DFT results

AgAu6CdMn [Cm]
functional: HSE06 hybrid DFT
formation energy: -0.20 eV/atom

AuBaGa [Pnma]
functional: SevenNet-l3i5 (machine-learned potential)
remark: doubtful: it relaxed to a cell whose proportions differ from the given one's by over 8%
formation energy: -0.60 eV/atom

ordered In0.75Ga0.25P [P-4m2]
functional: DFT-LDA
formation energy: -0.25 eV/atom

Ca2NiIrSb2 [Ibam]
functional: r2SCAN meta-GGA
formation energy: -0.68 eV/atom

CaFe4Sb12 [Im-3]
functional: HSE06 hybrid DFT
formation energy: -0.04 eV/atom

Cd2Zn3Se3TeS [Cm]
functional: OFR2
remark: doubtful: it includes the strain energy of another functional's geometry
formation energy: -0.66 eV/atom

ScAlO3 perovskite [Pnma]
functional: BEEF-vdW
formation energy: -3.28 eV/atom

Ag7Au3In2 [Cmmm]
functional: r2SCAN meta-GGA
formation energy: -0.02 eV/atom

As3Sn4 [R-3m]
functional: BEEF-vdW
formation energy: -0.05 eV/atom

Au2MgSn [Fm-3m]
functional: vdW-DF-cx
formation energy: -0.33 eV/atom

Co2Ti3Zn [P4/mmm]
functional: r2SCAN meta-GGA
formation energy: -0.33 eV/atom

Cu1.5In0.5O [Pn-3m], random alloy
functional: r2SCAN meta-GGA
remark: The cell didn't keep the structure that is given, since its atoms moved up to 1.4 Å from their sites, so its values are those of a distorted form
formation energy: -0.50 eV/atom

CdHf2N2Sc [P63/mmc]
functional: r2SCAN meta-GGA
formation energy: -1.39 eV/atom

As3Ca3Ir2 [Cmcm]
functional: r2SCAN meta-GGA
formation energy: -0.93 eV/atom

chromium niobate (CrNbO4) [P2/c]
functional: r2SCAN+U
formation energy: -2.76 eV/atom

Ga2AlP2Sb [P3m1]
functional: r2SCAN meta-GGA
formation energy: -0.42 eV/atom

AgPdZr4 [Cmmm]
functional: rev-vdW-DF2
formation energy: -0.30 eV/atom

As2Fr4Zn [R-3m]
functional: PET-MAD-S 1.6 (machine-learned potential)
formation energy: -0.50 eV/atom

BaCuSF [P4/nmm]
functional: r2SCAN+rVV10
formation energy: -2.32 eV/atom

thallium oxyfluoride (TlOF) [Pnma]
functional: r2SCAN meta-GGA
formation energy: -1.40 eV/atom

BiCsHY [P3m1]
functional: r2SCAN+D3(BJ)-ATM
formation energy: -0.60 eV/atom

AlGaGe [Pnma]
functional: r2SCAN meta-GGA
formation energy: 0.13 eV/atom

Ca2LaPt2 [R-3]
functional: r2SCAN meta-GGA
formation energy: -0.96 eV/atom

CdMgTe5Zn3 [Imm2]
functional: PET-MAD-S 1.6 (machine-learned potential)
formation energy: -0.68 eV/atom